Computed values

r²SCAN gives B1 F1 N2 Sr2 [Pnma] a formation energy per atom of -2.04 eV atom⁻¹.
r2SCAN+U gives lead manganese tungstate [Fm-3m] a formation energy per atom of -1.84 eV atom⁻¹.
When Ni2Si (Pnma) is measured, the formation enthalpy is -33.6 kcal/mol, or -0.486 eV/atom (298 K). LDA predicts that orthorhombic dinickel silicide has a formation energy per atom of -0.65 eV atom⁻¹.
r²SCAN gives Ni2Ir [Cmcm] a formation energy per atom of 0.08 eV atom⁻¹.
SevenNet-l3i5 (machine-learned potential) gives Al3 In2 N4 Sb1 [R3m] (remark: doubtful: it relaxed to a cell whose proportions differ from the given one's by over 8%) a formation energy per atom of -0.32 eV atom⁻¹.
r²SCAN gives Ta3PdAu [I4mm] a formation energy per atom of -0.25 eV atom⁻¹.
In experiments on In2S3 (I41/amd), the formation enthalpy is -355.8 kJ/mol (298 K). PET-OMat-S+D3(BJ) (machine-learned potential) gives In2S3 [C2/m] a formation energy per atom of -0.66 eV atom⁻¹.
r²SCAN gives Ga3 Ti4 [P6<sub>3</sub>/m] a formation energy per atom of -0.39 eV atom⁻¹.
PET-MAD-S 1.6+D3(BJ) (machine-learned potential) predicts that Al2 S2 Se3 Zn2 [P-3m1] has a formation energy per atom of -0.93 eV atom⁻¹.
MACE-MPA-0 (machine-learned potential) predicts that Ca4SnTe5 [I4/mmm] has a formation energy per atom of -1.40 eV atom⁻¹.
optB86b-vdW gives B6 Mo2 W1 [R-3m] a formation energy per atom of -0.24 eV atom⁻¹.
GGA-PBEsol gives Al1 In3 S2 Sn2 [C2] a formation energy per atom of -0.22 eV atom⁻¹.
r²SCAN predicts that Au6 Ti1 Y1 [P1] (P1 order with 67% unlike pairs) has a formation energy per atom of -0.54 eV atom⁻¹.
r²SCAN gives S4 Sc2 Sn1 [P2/m] a formation energy per atom of -1.66 eV atom⁻¹.
LDA gives Sn3Si5 [I-42m] (remark: doubtful: it includes the strain energy of another functional's geometry) a formation energy per atom of 0.12 eV atom⁻¹.
r²SCAN predicts that C2 Ca3 Ni7 [R-3m] has a formation energy per atom of -0.14 eV atom⁻¹.
Experiment gives ZnSiO3 (phase not stated) a formation enthalpy of -1263 kJ/mol (298 K). SCAN predicts that zinc metasilicate [Pm-3m] has a formation energy per atom of -1.99 eV atom⁻¹.
r2SCAN-L gives C4 Hf1 Si2 Zr1 [P3m1] a formation energy per atom of -0.16 eV atom⁻¹.
HSE06 gives Cd3HgTl4Cl4 [I-42m] a formation energy per atom of -0.60 eV atom⁻¹.
r²SCAN gives Ag1 Au2 Bi1 Ca4 [R-3m] a formation energy per atom of -0.75 eV atom⁻¹.
r²SCAN predicts that Al1 Cr1 Pt6 [P4/mmm] has a formation energy per atom of -0.52 eV atom⁻¹.
r²SCAN gives PdCuAg [C2/m] a formation energy per atom of -0.04 eV atom⁻¹.
r²SCAN gives Al1 Co6 Ga1 [P4/nmm] (2 + 2 superlattice) (remark: doubtful) a formation energy per atom of -0.14 eV atom⁻¹.
r2SCAN+rVV10 predicts that Ag1 Bi2 In1 [P4/mmm] has a formation energy per atom of 0.12 eV atom⁻¹.
r²SCAN gives Gd6Ni2Sn [Immm] a formation energy per atom of -0.38 eV atom⁻¹.
In experiments on La1 Pt1 (Cmcm), the formation enthalpy is -199 kJ/mol (298 K, high temperature calorimetry). rVV10 predicts that La1 Pt1 [Cmcm] has a formation energy per atom of -1.21 eV atom⁻¹.
r²SCAN predicts that Ag2 Mg1 O6 Se2 [C2/m] has a formation energy per atom of -1.04 eV atom⁻¹.
r²SCAN gives GdNiGe [P63/mmc] (remark: doubtful: it includes the strain energy of another functional's geometry) a formation energy per atom of -0.73 eV atom⁻¹.
r2SCAN+rVV10 gives Se1 Te2 [R3m] a formation energy per atom of 0.04 eV atom⁻¹.
LDA gives Mg2 S1 Se2 Zn1 [P3m1] (remark: doubtful: it includes the strain energy of another functional's geometry) a formation energy per atom of -1.10 eV atom⁻¹.
r²SCAN predicts that Ca3 Ga2 Pt4 Sr1 [C2] has a formation energy per atom of -0.99 eV atom⁻¹.
WC predicts that Ta2VFe [P4/mmm] has a formation energy per atom of -0.14 eV atom⁻¹.